Computed values

Mg3Rh4As (I4/mmm) by r2SCAN => energy above hull 3 meV/atom, cohesive energy 4.31 eV/atom, states at Fermi level 0.20 per eV per atom, unenhanced Sommerfeld coefficient 3.84 mJ/(mol K²), density 8.14 g/cm³
CeEuNi2Sn4 (Amm2) by r2SCAN => energy above hull 1 meV/atom, cohesive energy 4.16 eV/atom, states at Fermi level 0.60 per eV per atom, unenhanced Sommerfeld coefficient 11.28 mJ/(mol K²), density 7.90 g/cm³, formation energy with spin-orbit coupling -0.600 eV/atom
PdAuGa4 (P4/mmm) by r2SCAN => energy above hull 3 meV/atom, cohesive energy 3.49 eV/atom, states at Fermi level 0.35 per eV per atom, unenhanced Sommerfeld coefficient 4.92 mJ/(mol K²), density 8.93 g/cm³, formation energy with spin-orbit coupling -0.351 eV/atom
Sc2Ru3Sn5 (I-43m) by r2SCAN => energy above hull 36 meV/atom, cohesive energy 4.74 eV/atom, states at Fermi level 0.47 per eV per atom, unenhanced Sommerfeld coefficient 11.0 mJ/(mol K²), density 8.09 g/cm³, formation energy with spin-orbit coupling -0.412 eV/atom
La3FeCu (C2/m) by r2SCAN => energy above hull 113 meV/atom, cohesive energy 4.03 eV/atom, states at Fermi level 0.91 per eV per atom, unenhanced Sommerfeld coefficient 10.75 mJ/(mol K²), density 6.38 g/cm³
Ba3Zn2NpO9 (P-3m1) by r2SCAN => energy above hull 74 meV/atom, cohesive energy 5.12 eV/atom, states at Fermi level 0.13 per eV per atom, unenhanced Sommerfeld coefficient 4.5 mJ/(mol K²), density 7.19 g/cm³, formation energy with spin-orbit coupling -2.550 eV/atom
Y3Rh3In2Sn (Amm2) by r2SCAN => energy above hull 7 meV/atom, cohesive energy 4.95 eV/atom, states at Fermi level 0.61 per eV per atom, unenhanced Sommerfeld coefficient 12.87 mJ/(mol K²), density 8.08 g/cm³, formation energy with spin-orbit coupling -0.870 eV/atom
V3GaN (Cmcm) by r2SCAN => energy above hull 4 meV/atom, cohesive energy 5.10 eV/atom, states at Fermi level 0.49 per eV per atom, unenhanced Sommerfeld coefficient 5.80 mJ/(mol K²), density 6.64 g/cm³
CaHg2 (P6/mmm) by r2SCAN => energy above hull 0.0 meV/atom, cohesive energy 1.53 eV/atom, states at Fermi level 0.42 per eV per atom, unenhanced Sommerfeld coefficient 2.97 mJ/(mol K²), density 9.69 g/cm³, formation energy with spin-orbit coupling -0.598 eV/atom; vs experiment: CaHg2 (phase not stated): formation enthalpy -169 kJ/mol, or -0.584 eV/atom (298 K, Knudsen effusion mass spectrometry)
La2Cu2As3O (P21/m) by r2SCAN => energy above hull 7 meV/atom, cohesive energy 4.85 eV/atom, states at Fermi level 0.48 per eV per atom, unenhanced Sommerfeld coefficient 8.96 mJ/(mol K²), density 6.84 g/cm³
Cs4TlAg3F12 (Im-3m) by r2SCAN => energy above hull 5 meV/atom, cohesive energy 3.40 eV/atom, states at Fermi level 0.15 per eV per atom, unenhanced Sommerfeld coefficient 7.2 mJ/(mol K²), density 5.88 g/cm³, formation energy with spin-orbit coupling -2.192 eV/atom
Ca2PdGa6 (C2/m) by r2SCAN => energy above hull 67 meV/atom, cohesive energy 3.32 eV/atom, states at Fermi level 0.32 per eV per atom, unenhanced Sommerfeld coefficient 6.66 mJ/(mol K²), density 5.84 g/cm³
Ti5Ga3S (P6_3/mcm) by r2SCAN => energy above hull 8 meV/atom, cohesive energy 4.64 eV/atom, states at Fermi level 0.57 per eV per atom, unenhanced Sommerfeld coefficient 12.06 mJ/(mol K²), density 5.62 g/cm³
Ti2MnIr (P4/mmm) by r2SCAN => energy above hull 15 meV/atom, cohesive energy 5.60 eV/atom, states at Fermi level 0.16 per eV per atom, unenhanced Sommerfeld coefficient 1.48 mJ/(mol K²), density 10.29 g/cm³, formation energy with spin-orbit coupling -0.664 eV/atom
HfZr3C2Se2 (P3m1) by r2SCAN => energy above hull 0.0 meV/atom, cohesive energy 6.84 eV/atom, states at Fermi level 0.17 per eV per atom, unenhanced Sommerfeld coefficient 3.20 mJ/(mol K²), density 8.06 g/cm³, formation energy with spin-orbit coupling -1.369 eV/atom
V5MoAl2 (I4/mmm) by r2SCAN => energy above hull 64 meV/atom, cohesive energy 4.73 eV/atom, states at Fermi level 0.56 per eV per atom, unenhanced Sommerfeld coefficient 10.64 mJ/(mol K²), density 5.88 g/cm³
Sr2Au3Ga4Bi (P-4m2) by r2SCAN => energy above hull 47 meV/atom, cohesive energy 3.31 eV/atom, states at Fermi level 0.32 per eV per atom, unenhanced Sommerfeld coefficient 7.6 mJ/(mol K²), density 9.12 g/cm³, formation energy with spin-orbit coupling -0.559 eV/atom
W4Mo3 (I4/mmm) by r2SCAN => energy above hull 6 meV/atom, cohesive energy 6.97 eV/atom, states at Fermi level 0.48 per eV per atom, unenhanced Sommerfeld coefficient 7.98 mJ/(mol K²), density 15.35 g/cm³, formation energy with spin-orbit coupling 0.008 eV/atom
Hf2Ru6B (Fm-3m) by r2SCAN => energy above hull 87 meV/atom, cohesive energy 6.71 eV/atom, states at Fermi level 1.08 per eV per atom, unenhanced Sommerfeld coefficient 22.86 mJ/(mol K²), density 12.64 g/cm³, formation energy with spin-orbit coupling -0.417 eV/atom
Ti2Al3 (P4/m) by r2SCAN => energy above hull 1 meV/atom, cohesive energy 4.49 eV/atom, states at Fermi level 0.59 per eV per atom, unenhanced Sommerfeld coefficient 7.00 mJ/(mol K²), density 3.69 g/cm³
Ce3Pm4SmN8 (R-3m) by r2SCAN => energy above hull 0.0 meV/atom, states at Fermi level 0.46 per eV per atom, unenhanced Sommerfeld coefficient 17.3 mJ/(mol K²), density 8.00 g/cm³, net moment without the 4f moments of Pm and Sm 0.00 μB per formula unit
RbAg2ReBr8 (P-1) by r2SCAN+rVV10 => energy above hull 49 meV/atom, cohesive energy 2.90 eV/atom, states at Fermi level 0.22 per eV per atom, unenhanced Sommerfeld coefficient 6.2 mJ/(mol K²), density 5.35 g/cm³, formation energy with spin-orbit coupling -0.644 eV/atom
CrRh6Al5 (Immm) by r2SCAN => energy above hull 0.0 meV/atom, cohesive energy 5.51 eV/atom, states at Fermi level 0.33 per eV per atom, unenhanced Sommerfeld coefficient 9.4 mJ/(mol K²), density 8.35 g/cm³
CaAu4Cd2 (I4/mmm) by r2SCAN => energy above hull 0.0 meV/atom, cohesive energy 3.05 eV/atom, states at Fermi level 0.27 per eV per atom, unenhanced Sommerfeld coefficient 4.41 mJ/(mol K²), density 12.3 g/cm³, formation energy with spin-orbit coupling -0.490 eV/atom
Mn2Pd8P (Immm) by r2SCAN => energy above hull 60 meV/atom, cohesive energy 4.29 eV/atom, states at Fermi level 0.32 per eV per atom, unenhanced Sommerfeld coefficient 8.2 mJ/(mol K²), density 9.97 g/cm³
Ti3V3Ir2 (Pmm2) by r2SCAN => energy above hull 61 meV/atom, cohesive energy 5.87 eV/atom, states at Fermi level 0.70 per eV per atom, unenhanced Sommerfeld coefficient 13.20 mJ/(mol K²), density 9.76 g/cm³, formation energy with spin-orbit coupling -0.586 eV/atom
Na2CeHfSe4 (P2/m) by r2SCAN+rVV10 => energy above hull 69 meV/atom, cohesive energy 4.66 eV/atom, states at Fermi level 0.42 per eV per atom, unenhanced Sommerfeld coefficient 7.84 mJ/(mol K²), density 5.77 g/cm³, formation energy with spin-orbit coupling -1.647 eV/atom
Pd3TiSe4 (P-43m) by r2SCAN+rVV10 => energy above hull 161 meV/atom, cohesive energy 4.17 eV/atom, states at Fermi level 0.61 per eV per atom, unenhanced Sommerfeld coefficient 11.52 mJ/(mol K²), density 5.97 g/cm³
YPtZn3 (Cmcm) by r2SCAN => energy above hull 51 meV/atom, cohesive energy 3.47 eV/atom, states at Fermi level 0.51 per eV per atom, unenhanced Sommerfeld coefficient 6.00 mJ/(mol K²), density 8.88 g/cm³, formation energy with spin-orbit coupling -0.621 eV/atom
Hf3CoNi2 (P4/mmm) by r2SCAN => energy above hull 82 meV/atom, cohesive energy 5.91 eV/atom, states at Fermi level 0.62 per eV per atom, unenhanced Sommerfeld coefficient 8.82 mJ/(mol K²), density 12.46 g/cm³, formation energy with spin-orbit coupling -0.400 eV/atom
Ba8Pt2AuIn (P2/m) by r2SCAN => energy above hull 62 meV/atom, cohesive energy 3.34 eV/atom, states at Fermi level 0.80 per eV per atom, unenhanced Sommerfeld coefficient 22.7 mJ/(mol K²), density 5.12 g/cm³, formation energy with spin-orbit coupling -0.529 eV/atom
ScHf2Si2 (P4/mbm) by r2SCAN => energy above hull 54 meV/atom, cohesive energy 6.00 eV/atom, states at Fermi level 0.64 per eV per atom, unenhanced Sommerfeld coefficient 7.55 mJ/(mol K²), density 8.36 g/cm³, formation energy with spin-orbit coupling -0.784 eV/atom